Simulation summary

| formula | symmetry | method | intensity reflection coefficient at 450 nm [%] | intensity reflection coefficient at 550 nm [%] | intensity reflection coefficient at 633 nm [%] | intensity reflection coefficient at 650 nm [%] |
|---|---|---|---|---|---|---|
| strontium palladium gallium phosphide Sr2Pd6GaP | R-3m, #166 | r2SCAN | 49 | 49 | 50 | 50 |
| Au2GaAl6 | Immm | r2SCAN | 59 | 47 | 39 | 38 |
| lanthanum gallium germanide La3Ga4Ge4 | P2/m, #10 | r2SCAN | 51 | 50 | 49 | 49 |
| YRh2Ga3 intermetallic | P6/mmm, #191 | r2SCAN | 38 | 43 | 42 | 46 |
| TlCrBr2F | P4/mmm, #123 | r2SCAN+U+rVV10 | 15 | 13 | 22 | 21 |
| Ir4Zn | I4/m | r2SCAN | 72 | 70 | 70 | 70 |
| Sr4YZn5 | P4/mmm | r2SCAN | 56 | 54 | 56 | 56 |
| platinum titanium selenide PtTi3Se6 | R-3, #148 | r2SCAN | 39 | 36 | 44 | 45 |